Simulation summary

Q: What does hybrid DFT (HSE06) give for Si on Hf's site next to interstitial Cu in monoclinic HfO2 (P21/c)?
A: The binding energy (positive if they attract) (Si_Hf(+1) + Cu_i(+2) → Si_Hf–Cu_i(+3)) is 1.16 eV, the binding energy (positive if they attract) (Si_Hf(0) + Cu_i(+2) → Si_Hf–Cu_i(+2)) is 1.21 eV, the binding energy (positive if they attract) (Si_Hf(0) + Cu_i(+1) → Si_Hf–Cu_i(+1)) is 1.08 eV and the binding energy (positive if they attract) (Si_Hf(-1) + Cu_i(+1) → Si_Hf–Cu_i(0)) is 1.66 eV.